Calculated properties

* cubic Mg2KCsF6 (Fm-3m): r²SCAN unit cell volume 548.8 Å³, number of atoms in the cell 40
* monoclinic Ta2Zr2C3 (C2/m): r2SCAN+rVV10 unit cell volume 187.6 Å³, number of formula units Z 2, volume per atom 13.40 Å³
* tetragonal TaGe2 (tantalum digermanide) (I4/mmm): optB88-vdW unit-cell volume 102.0 Å³, number of atoms in the cell 6
* monoclinic Ni2MgO3 (C2/m): GGA-PBEsol unit cell volume 107.2 Å³, number of atoms in the cell 12, volume per atom 8.930 Å³
* tetragonal In5Mn7Ta8 (P4/mmm): r²SCAN cell volume V (20 atoms) 340.4 Å³
* hexagonal GaPd2Sr (P63/mmc): r²SCAN cell volume V 174.8 Å³, number of atoms in the cell 8
* hexagonal ZnO (zinc(II) oxide) (P63mc): r2SCAN+SOC volume of the conventional unit cell 235.9 Å³, number of formula units Z 10
* rhombohedral Pb2KSbTe4 (R3m): r2SCAN+rVV10 conventional cell volume (hexagonal axes) 839.0 Å³, number of atoms in the cell 24, volume per atom 34.96 Å³